Computed values

Task: estimate the r2SCAN result for K3AuTe (space group Cmcm, orthorhombic).
Answer: magnetic moment 0.00 μB per formula unit

Q: What does r2SCAN give for perovskite PrScO3 (remark: 4f moments left out)?
A: The magnetic moment is 0.00 μB per formula unit.

Task: estimate the HISS result for Fe2Pt3Ni2 (space group I4mm, tetragonal) (remark: another spin order may be lower).
Answer: magnetic moment 9.21 μB per formula unit

Task: estimate the WC result for Fe3Zn (space group Fm-3m).
Answer: magnetic moment 6.69 μB per formula unit

Task: estimate the r2SCAN result for Zn6Mn5Ge3N14 (space group P1, triclinic) (remark: the magnetic order is undecided).
Answer: magnetic moment 0.00 μB per formula unit

Q: What does PBE give for SmZn3 (space group Pnma, orthorhombic) (remark: 4f moments left out)?
A: The magnetic moment is 0.00 μB per formula unit.

Q: What does r2SCAN give for MgSnF6 (space group Fm-3m, cubic)?
A: The magnetic moment is 0.00 μB per formula unit.

Task: estimate the r2SCAN result for Fe3Al2Ge3 (space group P-1, triclinic).
Answer: magnetic moment 0.00 μB per formula unit

Task: estimate the r2SCAN result for BaMg2Al2TiSi2O12 (space group C2).
Answer: magnetic moment 0.00 μB per formula unit

Q: What does PBE give for Rb3Y2H8 (space group I4/mmm, tetragonal)?
A: The magnetic moment is 0.00 μB per formula unit.

Task: estimate the PBEsol result for CoTi2Cu2 (space group P-3m1, trigonal).
Answer: magnetic moment 0.36 μB per formula unit

Q: What does PBEsol give for Ti3Zn2Ge (space group P4/mmm, tetragonal)?
A: The magnetic moment is 0.12 μB per formula unit.

Task: estimate the r2SCAN result for HfCuAsSe (space group P3m1).
Answer: magnetic moment 0.00 μB per formula unit

Task: estimate the HSE06 result for Ca2IrNiO6 (space group I4/m, tetragonal) (remark: doubtful: the run may have ended in a false, metastable or unconverged electronic or spin state; another spin order may be lower).
Answer: magnetic moment 3.0 μB per formula unit

Q: What does PBEsol give for VSi3 (space group Pm-3n, cubic) (remark: another spin order may be lower)?
A: The magnetic moment is 1.22 μB per formula unit.

Task: estimate the PBEsol+SOC result for CoNi7Si2 (space group I4/mmm, tetragonal) (remark: not the ground state).
Answer: magnetic moment 3.09 μB per formula unit

Q: What does r2SCAN give for YMo5 (space group P21/c)?
A: The magnetic moment is 0.13 μB per formula unit.

Q: What does r2SCAN give for GeO2 (space group I41/amd)?
A: The magnetic moment is 0.00 μB per formula unit.

Q: What does r2SCAN+rVV10 give for Cu2AsS4 (space group I-42m, tetragonal) (remark: the magnetic order is undecided)?
A: The magnetic moment is 0.6 μB per formula unit.

Q: What does r2SCAN give for B4SeS3 (space group R-3m, rhombohedral)?
A: The magnetic moment is 0.00 μB per formula unit.

Task: estimate the r2SCAN+U+rVV10 result for CsMnSbCl6 (space group P312, trigonal).
Answer: magnetic moment 5.00 μB per formula unit

Task: estimate the PBE result for B2 FeCo (space group Pm-3m, cubic).
Answer: magnetic moment 4.51 μB per formula unit

Task: estimate the r2SCAN+rVV10 result for C32H22CuF2N6S4 (space group C2/m, monoclinic).
Answer: magnetic moment 1.00 μB per formula unit

Task: estimate the HSE06 result for VNiSi3 (space group Cmmm, orthorhombic) (remark: another spin order may be lower).
Answer: magnetic moment 2.03 μB per formula unit